First-principles data

crystal	symmetry	method	result
tetragonal Rh3CuIn4	I4/mmm, tetragonal	DFT-r2SCAN	unscreened Drude plasma frequency ħω_p 4.78 eV; minimum Drude plasma frequency over polarization directions 4.62 eV; lowest plasmon excitation energy 12.46 eV; localised surface plasmon Q factor (−ε1/ε2) for 633 nm light 0.19; total solar absorptance of an opaque surface 43 %; T_lum (film thickness 10 nm) 39 %
orthorhombic Hf3S	Cmcm, orthorhombic	DFT-r2SCAN	unscreened Drude plasma frequency ħω_p 3.14 eV; minimum Drude plasma frequency over polarization directions 2.64 eV; lowest plasmon excitation energy 20.13 eV; total solar absorptance of an opaque surface 44 %; T_lum (film thickness 10 nm) 19 %; width of the photon-energy range with hyperbolic dispersion 0.00 eV
Li6CrH8	Fm-3m	DFT-r2SCAN	unscreened Drude plasma frequency ħω_p 1.51 eV; lowest plasmon excitation energy 1.30 eV; above-plasmon transparency window width 1.06 eV; total solar absorptance of an opaque surface 79 %; T_lum (film thickness 10 nm) 89 %; mean ε2 over 800–2500 nm (interband only, no Drude term) 3.9
monoclinic Sr2Zn2Ge	C2/m, monoclinic	DFT-r2SCAN	unscreened Drude plasma frequency ħω_p 2.24 eV; minimum Drude plasma frequency over polarization directions 1.76 eV; lowest plasmon excitation energy 11.06 eV; total solar absorptance of an opaque surface 51 %; T_lum (film thickness 10 nm) 34 %; width of the photon-energy range with hyperbolic dispersion 0.00 eV
orthorhombic LaY2Sn7	Cmmm, orthorhombic	DFT-r2SCAN	unscreened Drude plasma frequency ħω_p 4.29 eV; minimum Drude plasma frequency over polarization directions 3.18 eV; lowest plasmon excitation energy 13.83 eV; localised surface plasmon Q factor (−ε1/ε2) for 633 nm light 0.42; total solar absorptance of an opaque surface 31 %; T_lum (film thickness 10 nm) 18 %
trigonal Ca3LaPt8	P3m1, trigonal	DFT-r2SCAN	unscreened Drude plasma frequency ħω_p 2.88 eV; minimum Drude plasma frequency over polarization directions 2.11 eV; localised surface plasmon Q factor (−ε1/ε2) for 633 nm light 0.15; total solar absorptance of an opaque surface 42 %; T_lum (film thickness 10 nm) 26 %; width of the photon-energy range with hyperbolic dispersion 0.00 eV
ScRhAu2	P4/mmm	DFT-r2SCAN	unscreened Drude plasma frequency ħω_p 3.00 eV; minimum Drude plasma frequency over polarization directions 2.63 eV; lowest plasmon excitation energy 10.25 eV; total solar absorptance of an opaque surface 40 %; T_lum (film thickness 10 nm) 12 %; width of the photon-energy range with hyperbolic dispersion 0.00 eV
orthorhombic Ni3Au2Ga8	Cmmm, orthorhombic	DFT-r2SCAN	unscreened Drude plasma frequency ħω_p 5.65 eV; minimum Drude plasma frequency over polarization directions 5.21 eV; lowest plasmon excitation energy 14.96 eV; localised surface plasmon Q factor (−ε1/ε2) for 633 nm light 0.40; total solar absorptance of an opaque surface 33 %; T_lum (film thickness 10 nm) 22 %
monoclinic YAu4Zn	C2/m, monoclinic	DFT-r2SCAN	unscreened Drude plasma frequency ħω_p 4.66 eV; minimum Drude plasma frequency over polarization directions 4.04 eV; lowest plasmon excitation energy 10.57 eV; localised surface plasmon Q factor (−ε1/ε2) for 633 nm light 0.97; total solar absorptance of an opaque surface 32 %; T_lum (film thickness 10 nm) 34 %
orthorhombic Ca2Au3Al4Si2	Cmmm, orthorhombic	DFT-r2SCAN	unscreened Drude plasma frequency ħω_p 5.22 eV; minimum Drude plasma frequency over polarization directions 3.66 eV; lowest plasmon excitation energy 14.26 eV; localised surface plasmon Q factor (−ε1/ε2) for 633 nm light 0.39; total solar absorptance of an opaque surface 41 %; T_lum (film thickness 10 nm) 46 %
monoclinic Sr2Zn2Ga	C2/c, monoclinic	DFT-r2SCAN	unscreened Drude plasma frequency ħω_p 2.79 eV; minimum Drude plasma frequency over polarization directions 2.18 eV; lowest plasmon excitation energy 10.66 eV; localised surface plasmon Q factor (−ε1/ε2) for 633 nm light 0.62; total solar absorptance of an opaque surface 37 %; T_lum (film thickness 10 nm) 33 %
orthorhombic Zr2RuB6	Pbam, orthorhombic	DFT-r2SCAN	unscreened Drude plasma frequency ħω_p 3.19 eV; minimum Drude plasma frequency over polarization directions 3.12 eV; lowest plasmon excitation energy 21.91 eV; total solar absorptance of an opaque surface 44 %; T_lum (film thickness 10 nm) 27 %; width of the photon-energy range with hyperbolic dispersion 0.00 eV